First-principles data

Within AMSET without the carriers' screening of phonons (r2SCAN's bands fitted to HSE06's, with spin-orbit coupling), CsIn5S8 in C2/m is found to have an AMSET electron drift mobility at T = 600 K of 30 cm²/Vs, an AMSET-calculated power factor (PF) at 600 K, maximised over electron concentration of 3.5 μW/(cm K²), a S (AMSET, ne = 10¹⁹ cm⁻³, T = 600 K) of -225 uV/K, a zT_max (n-type, 600 K, assumed κ_lat) of 0.14, an AMSET-calculated n-type mobility at 600 K along the axis with the second-highest mobility of 35 cm²/Vs and a 1/τ_POP (electrons, pure crystal, 600 K) of 215.0 per ps.

Within AMSET without the carriers' screening of phonons (r2SCAN's bands fitted to HSE06's, with spin-orbit coupling), PbSnS2 in P2_1/m, no. 11 (temperature: 600, bands: hse06, carriers: electrons, doping: 19) is found to have an AMSET electron drift mobility at T = 600 K of 35 cm²/Vs, an AMSET-calculated n-type mobility at 600 K along the axis with the second-highest mobility of 34 cm²/Vs, a POP share of the total electron scattering rate at 600 K (pure crystal) of 95 %, a 1/τ_POP (electrons, pure crystal, 600 K) of 118.0 per ps, an electron mobility at n = 10¹⁹ cm⁻³ and 600 K (AMSET) of 32 cm²/Vs and an AMSET n-type conductivity at 600 K for n = 10¹⁹ cm⁻³ of 52 S/cm.

CsKIn2Sb8 in P2, no. 3 (temperature: 600, bands: hse06, carriers: electrons, doping: 19) was studied in AMSET without the carriers' screening of phonons (r2SCAN's bands fitted to HSE06's, with spin-orbit coupling), where its AMSET electron drift mobility at T = 600 K equals 21 cm²/Vs, its AMSET-calculated n-type mobility at 600 K along the axis with the second-highest mobility equals 19 cm²/Vs, its POP share of the total electron scattering rate at 600 K (pure crystal) equals 87 %, its 1/τ_POP (electrons, pure crystal, 600 K) equals 96.7 per ps, its electron mobility at n = 10¹⁹ cm⁻³ and 600 K (AMSET) equals 18 cm²/Vs and its AMSET n-type conductivity at 600 K for n = 10¹⁹ cm⁻³ equals 29 S/cm.